{"formula": "NbHf₃O₈", "sg": "P2/m, monoclinic", "xc": "PET-OMat-S (machine-learned potential)", "mean atomic volume [A^3/atom]": 12.6}
{"formula": "MnBO₃", "sg": "R3̄, rhombohedral", "xc": "r²SCAN+rVV10", "remark": "the magnetic order is undecided", "maximum local moment m_max [Bohr magnetons]": 4.13, "volume magnetization μ_0M [T]": 0.26, "lowest energy among non-FM spin configurations, referenced to FM [meV per magnetic atom]": -5}
{"formula": "Ni₃Se₂Cl₂O₈", "sg": "R3̄m, rhombohedral", "xc": "the learned potential PET-OMATPES, at its own relaxed structure and not DFT's", "volume V after geometry optimisation with a machine-learned force field [A^3/atom]": 15.90, "ML-potential energy of formation for structures optimised with the same potential [eV per atom]": -0.745, "formation energy with respect to competing phases, with relaxations and energies from the same ML interatomic potential [meV per atom]": 145}
{"formula": "Li₂MnCl₄", "sg": "Cmmm, orthorhombic", "xc": "r²SCAN+rVV10", "maximum local moment m_max [Bohr magnetons]": 4.42, "volume magnetization μ_0M [T]": 0.00, "lowest energy among non-FM spin configurations, referenced to FM [meV per magnetic atom]": -3.9}
{"formula": "BeTe", "sg": "P4/nmm", "xc": "r2SCAN", "mean atomic volume [A^3/atom]": 25.3}
{"formula": "Al₂Br₃Cl₃", "sg": "P31m, trigonal", "xc": "HSE06", "computed minimum direct energy gap [eV]": 5.15}
{"formula": "K₂LiScSb₂", "sg": "Ibam, orthorhombic", "xc": "r2SCAN", "computed bandgap [eV]": 1.12}
{"formula": "YThP₂", "sg": "P4/mmm, tetragonal", "xc": "PBEsol", "phonon-limited resistivity along the most conductive direction at room temperature [uOhm cm]": 13.00, "resistivity anisotropy ρ_max/ρ_min": 1.07, "Ziman resistivity ρ_e-ph at T = 77 K [uOhm cm]": 1.71, "phonon-limited temperature coefficient of resistivity α (300 K) [% per K]": 0.38, "Drude transport lifetime τ_tr at room temperature [fs]": 17.3, "DFT-PBEsol intraband plasma frequency [eV]": 4.61}
{"formula": "MgZnO₂", "sg": "P4̄m2, tetragonal", "xc": "LDA", "cell parameter a [Å]": 3.215, "unit-cell parameter c [Å]": 4.430}
{"formula": "Zn-doped GaSb (10^19 cm⁻³) grown at 650 °C with an anion share of 0.5", "xc": "VASP (PBEsol)", "log₁₀(p/cm⁻³)": 19.53, "E_A − E_V [eV]": 0.0105, "log10 of the compensating charge density in e/cm³": 14.59, "log₁₀ solid solubility (cm⁻³)": 20.66, "supersaturation in energy terms [eV]": -0.719}
{"formula": "BaCaTi₂O₆", "sg": "R3m, rhombohedral", "xc": "r2SCAN", "computed bandgap [eV]": 2.77}
{"formula": "Ba2PbZrO6", "sg": "P4/mbm", "xc": "r2SCAN", "clamped-ion dielectric permittivity ε(∞)": 5.08, "frequency of the softest optical mode at the Brillouin-zone center [cm-1]": 46, "maximum phonon frequency ω_max at Γ (with NAC) [cm-1]": 759, "mean infrared-active phonon frequency [cm-1]": 150}